Simulation summary

At the r2SCAN level, RbGa3 intermetallic (I-4m2) (T = 600 K) shows a lattice thermal conductivity (k_L) of 0.83 W/m-K, a monoisotopic lattice thermal conductivity of 0.83 W/m-K, a lattice thermal conductivity including grain-boundary scattering (100 nm grains) of 0.71 W/m-K, a lattice thermal diffusivity α_L of 0.50 mm²/s, an isochoric volumetric heat capacity of 1.66 MJ/(m³ K) and a C_v-weighted anharmonic phonon linewidth as % of frequency of 4.9.
At the r2SCAN level, NiRh3In4 intermetallic (I4/mmm) shows a density of states at the Fermi energy of 0.53 per eV per atom.
According to r2SCAN+rVV10, barium lanthanum selenide (Ba2La2Se5) (Cmce) has a ratio of bulk to shear moduli (K/G) of 2.05, a compressional wave velocity of 3.86 km/s, a v_t of 2.10 km/s, a mean acoustic wave velocity of 2.34 km/s, a θ_D of 224 K and a κ_min of 0.46 W/m-K.
At the PBEsol level, Fr2AgBiBr3Cl3 (Fmm2) shows an atomic volume of 33.0 Å³ per atom.
According to r2SCAN, RhPdSn6 intermetallic (C2/m) has a formation enthalpy of -0.20 eV atom⁻¹.
According to PET-OMat-S (machine-learned potential), Al5N4As (I-4m2) has a formation enthalpy of -1.05 eV atom⁻¹.
According to r2SCAN+D4, GeNbTe6 (Pm) has an exfoliation energy of 26.3 meV/Å^2 and a non-dispersion part of the exfoliation energy of 13.18 meV/Å^2.
At the HSE06+D3(BJ) level, cadmium mercury oxide (CdHg3O4) (Pm) (under biaxial strain of +1% in the (010) plane) (remark: without LO-TO splitting) shows a highest phonon wavenumber at q = 0 (without LO–TO splitting) of 611 cm⁻¹.
According to r2SCAN+rVV10, Ba3SiTe5 (Pnma) has a B_0 of 30 GPa.
At the r2SCAN level, NbVWMo3 intermetallic (P21/m) shows a 400–700 nm absorption cross section per volume of a sphere in water in the small-particle limit of 10 μm²/μm³ and a 700–1350 nm absorption cross section per volume of a sphere in water in the small-particle limit of 3.8 μm²/μm³.
According to r2SCAN, LaMg2Pd intermetallic (Cmcm) has a 0 K compliance matrix element S11 of 28.0 1/TPa, a 0 K compliance matrix element S22 of 13.5 1/TPa, a 0 K compliance matrix element S33 of 24.9 1/TPa, a 0 K compliance matrix element S12 of -7.04 1/TPa, a 0 K compliance matrix element S13 of -16.1 1/TPa and a 0 K compliance matrix element S23 of -1.03 1/TPa.
According to r2SCAN, CuTi3S6 (R-3) has a real dielectric function ε_1(633 nm) of 7.3 and an optical dielectric constant (imaginary part, 633 nm) of 9.5.
At the MS1 level, C38H22 (P21/c) (remark: doubtful) shows a direction-averaged hole mass m_h (harmonic mean) of 3.886 m₀.
According to r2SCAN+SOC, rubidium potassium chromium iodide (Rb3K3CrI8) (C2/m) has a chromium orbital moment m_orb for the [0.98 0 1] spin direction of 0.028 μB.
At the r2SCAN level, the (110) facet of V6CoGa intermetallic (Pm-3) (terminated by 2 V over 2 V and 2 V) shows a WF of 3.89 eV.
According to HISS, the (101) facet of lanthanum tantalum nitride (La3Ta2N6) (I4/mmm) (thickness t = 4.0 Å) has a calculated electronic band gap of 0.00 eV.
At the r2SCAN+rVV10 level, C11H7ClO3 (P-1) shows an electron effective mass m* of 9.10 m₀.
At the r2SCAN level, Sc6Ni16Al7 (Fm-3m) shows a bare conduction-electron plasma energy E_p of 3.20 eV, a lowest plasmon excitation energy of 15.32 eV, a Q_LSP (−ε′/ε″) at 633 nm of 0.40, a solar absorptivity of the opaque material of 37 %, a visible light transmittance of a 10 nm film of 29 % and an avg. Im ε_inter for λ from 800 to 2500 nm of 39.
According to r2SCAN, Y8Si5As (I-4) has a colour parameter L* of 72, a colour parameter a* of 0.00, a b* (CIELAB color) of 6 and a CIE 1976 a,b chroma of 6.
According to r2SCAN and HSE06, lanthanum copper fluoride (LaCuF6) (R-3) has a high-frequency relative permittivity of 2.68, an ionic dielectric constant ε_ion of 6.57, a refractive index of 1.64, a linear birefringence of 0.044, a sub-bandgap reflectance of 0.058 and an electronic polarizability α_e of 9.89 Å³ per formula unit.
At the r2SCAN level, calcium platinum aluminum silicide (Ca2Pt4AlSi3) (P-4m2) (remark: elastically unstable) shows a mass density of 9.18 g cm⁻³.
According to HSE06, elpasolite-type Cs2KAgF6 has a calculated direct band gap of 3.09 eV.
At the r2SCAN level, Cd3HgMn2Te6 (P3m1) (on the lattice of Cd3HgZn2Te6) shows a largest local magnetic moment (spin contribution) of 4.556 μB.
According to r2SCAN, CaNb2O6 (P-31m) has a Ca-site V_zz of -0.082 ×10²¹ V/m², a Ca-site field-gradient asymmetry parameter of 0.00, an absolute value of the nuclear quadrupole coupling constant of calcium of 0.081 MHz, a highest Ca NQR frequency of 0.017 MHz, a Nb-site V_zz of 2.60 ×10²¹ V/m² and a Nb-site field-gradient asymmetry parameter of 0.00.